r²SCAN+SOC gives trigonal Mg3 S7 Se1 Zn5 in P3m1, trigonal a cell volume V of 337.6 Å³ and a number of atoms in the cell of 16.

r2SCAN predicts that SnGe in Pmma has a cell volume V of 115.5 Å³ and a number of formula units Z of 2.

r2SCAN predicts that orthorhombic Hf1 N1 Ti3 in Pmn21, orthorhombic has a cell volume V of 155.5 Å³, a number of formula units Z of 2 and a volume per atom of 15.55 Å³.

r²SCAN+rVV10 predicts that hexagonal Mo1 Nb1 S4 in P-6m2, hexagonal has a cell volume V of 113.3 Å³, a number of formula units Z of 1 and a volume per atom of 18.89 Å³.

PBEsol predicts that ZnHfO2F2 in Cm has a cell volume V of 131.6 Å³, a number of atoms in the cell of 12 and a volume per atom of 10.96 Å³.

HSE06 predicts that monoclinic Ba3 Cd1 Sb4 Zn1 in Cm, monoclinic has a cell volume V of 620.6 Å³ and a number of formula units Z of 2.

r2SCAN gives KNaTaWO6 in P4bm a cell volume V (Z = 4) of 483.2 Å³.

WC gives rock-salt GeC in Fm-3m, cubic a cell volume V of 82.58 Å³ and a number of formula units Z of 4.

RPBE gives cubic Pt in Fm-3m, cubic a cell volume V of 63.51 Å³ and a number of atoms in the cell of 4.

HSE06 predicts that orthorhombic Ge1 O3 Zn1 in Amm2, orthorhombic has a cell volume V of 143.5 Å³, a number of formula units Z of 2 and a volume per atom of 14.35 Å³.

PET-MAD-S 1.6 (machine-learned potential) gives CsRbZrF6 in P-3m1 a cell volume V of 332.2 Å³ and a number of formula units Z of 2.

r2SCAN predicts that LiZr2Ge2 in P4/mbm has a cell volume V (Z = 2) of 182.8 Å³ and a volume per atom of 18.28 Å³.

LDA+SOC gives half-Heusler VRuSb in F-43m, cubic a cell volume V of 208.5 Å³, a number of formula units Z of 4 and a volume per atom of 17.37 Å³.

PBE predicts that MgZn7O8 in Pm has a cell volume V of 196.9 Å³, a number of formula units Z of 1 and a volume per atom of 12.31 Å³.

SevenNet-l3i5+D3(BJ) (machine-learned potential) gives monoclinic Al3 As4 Ga5 P4 in Cm, monoclinic a cell volume V of 682.0 Å³, a number of atoms in the cell of 32 and a volume per atom of 21.31 Å³.

r2SCAN gives monoclinic Ge4 Lu3 Sc1 in Cm, monoclinic a cell volume V of 328.0 Å³ and a number of formula units Z of 2.

r²SCAN+U+rVV10 gives triclinic Cu1 O4 Se1 in P-1, triclinic a cell volume V of 161.8 Å³ and a number of formula units Z of 2.

SevenNet-0 (machine-learned potential) predicts that rhombohedral Bi1 Cd2 In1 O6 in R3, rhombohedral has a cell volume V (hexagonal axes) of 420.8 Å³ and a number of formula units Z of 3.

PBEsol predicts that cubic BaZrO3 in Pm-3m has a cell volume V of 73.07 Å³ and a number of formula units Z of 1.

r2SCAN predicts that monoclinic Br1 Cs1 O3 U1 in P21/m, monoclinic has a cell volume V (Z = 2) of 292.7 Å³.

r2SCAN gives cubic Ba2 Mn1 O6 Ti1 in Fm-3m, cubic a cell volume V (Z = 4) of 490.8 Å³ and a volume per atom of 12.27 Å³.

PBEsol gives tetragonal Al1 N2 Y1 in P4/mmm, tetragonal a cell volume V of 47.76 Å³ and a number of formula units Z of 1.

Stillinger-Weber (force field) predicts that rhombohedral Cd1 Hg1 S1 Se1 in R3m, rhombohedral has a cell volume V (hexagonal axes) of 317.1 Å³, a number of atoms in the cell of 12 and a volume per atom of 26.43 Å³.

r2SCAN predicts that zinc-blende SnC in F-43m, cubic has a cell volume V (8 atoms) of 129.5 Å³ and a volume per atom of 16.19 Å³.

r2SCAN predicts that monoclinic Co2 Ni1 in C2/m, monoclinic has a cell volume V of 127.2 Å³ and a number of formula units Z of 4.

Stillinger-Weber (force field) predicts that CdZnSe2 in P-4m2 has a cell volume V of 100.4 Å³ and a number of formula units Z of 1.

PBEsol gives orthorhombic As1 Ga1 In1 P1 in I212121, orthorhombic a cell volume V of 382.0 Å³, a number of formula units Z of 4 and a volume per atom of 23.87 Å³.

PET-MAD (a learned potential that was trained on r²SCAN), at its own relaxed structure and not DFT's gives cubic Al1 Au2 Hf1 in Fm-3m, cubic a cell volume V (Z = 4) of 285.6 Å³.

r2SCAN gives Bi5Al2O12 in C2/m a cell volume V of 500.5 Å³, a number of formula units Z of 2 and a volume per atom of 13.17 Å³.

r²SCAN+rVV10 gives PbSeO3 in P21/m a cell volume V (10 atoms) of 155.4 Å³.

PET-OMat-S (machine-learned potential) predicts that tetragonal Cu4 Sc1 Ti1 in P4/mmm, tetragonal has a cell volume V of 85.67 Å³, a number of atoms in the cell of 6 and a volume per atom of 14.28 Å³.

r2SCAN predicts that tetragonal Gd1 O4 Pa1 in I41/amd, tetragonal has a cell volume V (Z = 4) of 315.6 Å³ and a volume per atom of 13.15 Å³.